Computed values

When ScAu2 in I4/mmm is calculated with r²SCAN, the mean ε2 of the transitions between bands from 800 to 2500 nm is 9.4, the mean absorption of a small sphere in water from 700 to 1350 nm is 6.6 μm² per μm³ and the mean absorption of a small sphere in water from 400 to 700 nm is 15.1 μm² per μm³.
When MnFe2Co3 in P4/mmm is calculated with r²SCAN, the mean ε2 of the transitions between bands from 800 to 2500 nm is 26.8, the mean absorption of a small sphere in water from 700 to 1350 nm is 4.7 μm² per μm³ and the mean absorption of a small sphere in water from 400 to 700 nm is 11.6 μm² per μm³.
We ran r²SCAN on Co$_7$Pt$_3$ in C2/m, monoclinic and found that its mean ε2 of the transitions between bands from 800 to 2500 nm is 51.2, its mean absorption of a small sphere in water from 700 to 1350 nm is 3.5 μm² per μm³ and its mean absorption of a small sphere in water from 400 to 700 nm is 12.9 μm² per μm³.
When Fe2Co3Si in Cmmm is calculated with r²SCAN, the mean ε2 of the transitions between bands from 800 to 2500 nm is 23.7, the mean absorption of a small sphere in water from 700 to 1350 nm is 6.2 μm² per μm³ and the mean absorption of a small sphere in water from 400 to 700 nm is 12.4 μm² per μm³.